First-principles data

Bi₂O₆Ra in P3̄1m, no. 162
functional: r²SCAN shifted to the HSE06 gap
n(E ⊥ c) at 589 nm: 2.11
c-axis refractive index at 589 nm: 2.05

CaGe₂O₆V in C2/c, no. 15
functional: r²SCAN+U shifted to the HSE06 gap
n at 589 nm along the indicatrix axis 19° from the crystallographic c axis: 1.91
n_b(589 nm): 1.93
refractive index at 589 nm in a direction 33° from the a axis: 2.03

NiO₆Pa₂ in Pnnm, no. 58
functional: r²SCAN+U shifted to the HSE06 gap
refractive index n_a at 589 nm: 2.05
n_b(589 nm): 2.10
c-axis refractive index at 589 nm: 2.10

AsSmTe in Pnma, no. 62
functional: r²SCAN+rVV10 shifted to the HSE06 gap
refractive index n_a at 589 nm: 4.46
n_b(589 nm): 4.67
c-axis refractive index at 589 nm: 3.60

sulphuric acid (H₂SO₄) in C2/c, no. 15
functional: r²SCAN+rVV10 shifted to the HSE06 gap
c-axis refractive index at 589 nm: 1.50
n_b(589 nm): 1.52
refractive index at 589 nm normal to the bc plane: 1.61

S₆SiSn₄ in Cc, no. 9
functional: r²SCAN+rVV10 shifted to the HSE06 gap
n_b(589 nm): 3.14
n at 589 nm along the indicatrix axis 50° from the crystallographic c axis: 3.20
refractive index at 589 nm in a direction 14° from the a axis: 3.84

I₃La₂N in C2/m, no. 12
functional: r²SCAN+rVV10 shifted to the HSE06 gap
n_b(589 nm): 2.36
refractive index at 589 nm in a direction 26° from the a axis: 2.37
n at 589 nm along the indicatrix axis 57° from the crystallographic c axis: 2.44

Cs₂F₁₂In₃Li in R3̄m, no. 166
functional: r²SCAN shifted to the HSE06 gap
n(E ⊥ c) at 589 nm: 1.45
c-axis refractive index at 589 nm: 1.48

O₆SrTeV in P312, no. 149
functional: r²SCAN shifted to the HSE06 gap
n(E ⊥ c) at 589 nm: 2.02
c-axis refractive index at 589 nm: 1.86

C9H15NO8 in P21
functional: r²SCAN+rVV10 shifted to the HSE06 gap
n at 589 nm along the indicatrix axis 18° from the crystallographic c axis: 1.64
n_b(589 nm): 1.66
refractive index at 589 nm in a direction 23° from the a axis: 1.70

BaGeTe₂ in C2/c, no. 15
functional: r²SCAN+rVV10 shifted to the HSE06 gap
n_b(589 nm): 3.22
refractive index at 589 nm in a direction 18° from the a axis: 3.41
n at 589 nm along the indicatrix axis 13° from the crystallographic c axis: 4.09

AgO₈RbS₂ in C2/m, no. 12
functional: r²SCAN shifted to the HSE06 gap
refractive index at 589 nm in a direction 15° from the a axis: 1.80
n at 589 nm along the indicatrix axis 12° from the crystallographic c axis: 1.76
n_b(589 nm): 5.03